Simulation summary

Compound	Symmetry	Functional	Result
ThRu2Si2	P4/nmm	r²SCAN	unit cell volume 172.4 Å³; number of atoms in the cell 10
Hf₃NbO₈	#115	r²SCAN	unit cell volume 130.1 Å³; number of formula units Z 1
B₄Mn₂Ti	#71	r²SCAN	unit cell volume (14 atoms) 119.1 Å³; volume per atom 8.510 Å³
HfIrCuAl	F-43m	r2SCAN+SOC	unit cell volume 244.1 Å³; number of atoms in the cell 16; volume per atom 15.25 Å³
Ca₂MgO₇Si₂	#2	r²SCAN	unit cell volume (24 atoms) 285.1 Å³
SSe₃Te₂Ti₃	#156	r2SCAN+D3(BJ)	unit cell volume 208.2 Å³; number of formula units Z 1; volume per atom 23.13 Å³
Hf₂SbTh	#63	r²SCAN	unit cell volume 414.2 Å³; number of atoms in the cell 16; volume per atom 25.89 Å³
Cl₃CsMg	#166	SevenNet-0 (machine-learned potential)	unit cell volume (hexagonal axes) 1297 Å³; number of atoms in the cell 45
KO₆Pb₂Sc	#38	MACE-MPA-0 (machine-learned potential)	unit cell volume (Z = 2) 316.5 Å³
Nb₂S₃	#11	r²SCAN	unit cell volume (10 atoms) 182.1 Å³
chalcopyrite Sb₂SnZn	-	SevenNet-0 (machine-learned potential)	unit cell volume (Z = 4) 522.2 Å³
PtIn	Immm	r²SCAN	unit cell volume (20 atoms) 411.4 Å³
AlMgO₄Sc	#10	PBE	unit cell volume (14 atoms) 154.3 Å³; volume per atom 11.02 Å³
Fe6NiRh	Cmmm	r²SCAN	unit cell volume (16 atoms) 194.2 Å³
InTe	#140	PET-OMAD-S (machine-learned potential)	unit cell volume 489.1 Å³; number of atoms in the cell 16
MgO₆SrTi₂	#99	PBEsol	unit cell volume 121.0 Å³; number of atoms in the cell 10